DFT results

According to DFT-r2SCAN, Rb2Ce(BO3)2 (R-3m, No. 166) has an electron density-of-states effective mass of 29 m_e, an electron effective density of states (Nc) at 300 K of 3.9e+21 cm^-3, an energy separation to the next conduction band of 0.15 eV, a hole effective mass of 2.4 m_e, a density-of-states mass md* for holes of 3.6 m_e and an effective density of states in the valence band at 300 K of 1.7e+20 cm^-3.
According to DFT-r2SCAN, Rb3(CO3)F (R-3c, No. 167) has an elastic shear modulus of 11.9 GPa, an elastic modulus (E) of 31.4 GPa, a ν of 0.32, a density ρ of 3.72 g/cm3, a bulk modulus B of 29.1 GPa and an A^U of 0.11.
According to r2SCAN+rVV10, Co3P4 (C2/m, No. 12) has a formation energy per atom of -0.46 eV per atom.
At the DFT-r2SCAN level, Ca2CuO2Br (R-3m, No. 166) shows a principal EFG component Vzz at the Br site of 8.05 ×10²¹ V/m², a η of the EFG at Br of 0.00, a magnitude of e²qQ/h at the Br site of 60.1 MHz and a highest zero-field quadrupole resonance frequency of the Br nuclei of 30.1 MHz.
At the r2SCAN+rVV10 level, Na3Sc3TeSe8 (R-3m) shows an energy above the convex hull of 6 meV atom⁻¹, a crystal binding energy relative to isolated atoms of 4.15 eV per atom, a density ρ of 4.39 g/cm3 and an E_form (SOC) of -1.471 eV per atom.
According to DFT-r2SCAN, BiMg2O4 (Fd-3m, No. 227) (remark: may be too low, without LO-TO splitting) has a phonon cut-off frequency ν_max of 625 cm⁻¹.
According to DFT-r2SCAN, Sc3Te4 (Cmmm, No. 65) has a compression modulus of 50 GPa.
According to r2SCAN+rVV10, amorphous As49Sb16Se13S22 (at.%) (remark: a learned potential made the glass) has an average Z*(As) of 0.44 e, an average Z*(S) of -2.02 e, an average Z*(Sb) of 2.62 e and an average Z*(Se) of -1.64 e.
At the r2SCAN+rVV10 level, amorphous In50Hf30Ga20 oxide (remark: a learned potential made the glass; this method failed its lab check; its conductivities tend to be low) shows a κAF(300 K) of 0.765 W/mK and a thermal diffusivity κ/(ρc) at 300 K of 0.310 mm²/s.
At the DFT-r2SCAN level, LaIn2Sn (P4/mmm, No. 123) shows a density of states at the Fermi level with spin-orbit coupling of 0.50 per eV per atom.
At the DFT-r2SCAN level, Li2Ga (Cmcm, No. 63) (+2% uniaxial strain along [010], other dimensions held) shows a mean density of states in a window of roughly ±0.2 eV centred on EF of 0.218 states/eV per atom, an E(ε) − E(0) of 1.172 meV atom⁻¹ and a uniaxial stress (tension positive) of 1.092 GPa.
At the r2SCAN+rVV10 level, RhAu3Sb2 (Pbam, No. 55) shows a density ρ of 12.68 g/cm3, a signed distance to the hull of all other phases (positive above) of 249 meV atom⁻¹, a crystal binding energy relative to isolated atoms of 3.82 eV per atom and a density of states at the Fermi level of 0.43 per eV per atom.
According to DFT-r2SCAN, MgSi10C10 (P3m1) (temperature: 300) has a c-axis lattice thermal conductivity at 300 K from the Boltzmann transport equation with r2SCAN of 48.52 W/mK.
At the DFT (LDA) level, RbNaMgO2 (C2/c) shows a theoretical Eg (direct) of 2.603 eV.
At the r2SCAN+rVV10 level, amorphous Si13Se87 (remark: a learned potential made the glass) shows a density ρ of 3.90 g/cm3.
According to r2SCAN shifted to the HSE06 gap, rubidium cadmium trifluoride (R-3c, No. 167) has a long-wavelength refractive index of 1.50, an electronic contribution to the dielectric constant of 2.26, a refractive index n (λ = 589 nm) of 1.51, a Δn(λ → ∞) of 0.002, a Δn(589 nm) of 0.002 and an Abbe number (νd) of 74.
According to PBEsol+DMFT, MnFeNi (Imm2, No. 44) has a largest persistent d-electron local moment in the paramagnet of 1.215 μB, a largest equal-time local magnetic moment of any d shell of 2.414 μB and a mass enhancement factor of 2.325.
At the r2SCAN+rVV10 level, GeTe(100) [Fm-3m]/AgSbF6(100) [Ia-3] shows a work of separation per unit area of 0.609 J/m², a shortest nearest-neighbour distance across the interface of 2.69 angstrom and an interface dipole potential of -1.14 eV.
According to DFT-r2SCAN, calcium indium sulfide (Imma, No. 74) has a ratio of bulk modulus to shear modulus of 2.91, a longitudinal sound velocity vL of 5.03 km/s, a transverse acoustic velocity of 2.44 km/s, an average acoustic velocity of 2.74 km/s, a TD of 282 K and a glass limit of κ_lat of 0.66 W/mK.
According to r2SCAN with HSE06 band edges, a Hf-for-Pr substitution in Pr2(HPO3)3·H2O (P2_1/c, No. 14) (site 4e at 0.09 0.21 0.46, in equilibrium with the phases into which the crystal would decompose) has a formation energy for EF in the middle of the band gap of 1.18 eV.
At the MN15-L level, rubidium auride (Fm-3m, No. 225) shows a theoretical band-gap energy of 2.14 eV.
According to DFT-r2SCAN, Sr2YSbO6 (R-3, No. 148) has an αe of 2.40, an electron polaron stabilization energy of 136 meV, an electron polaron mass of 0.69 m_e, a Fröhlich electron-phonon coupling parameter for holes of 6.93 and an average longitudinal optical (LO) phonon energy of 55 meV.
According to DFT-PBEsol, CaPt4In2Sn (R-3m) (on the lattice of CaAu4In2Sn) has a theoretical band-gap energy of 0.00 eV.
At the DFT-r2SCAN level, CuAl8Si7O28 (P1, No. 1) shows a maximum local magnetic moment of 0.56 μB and a volume magnetization μ0M of 0.02 T.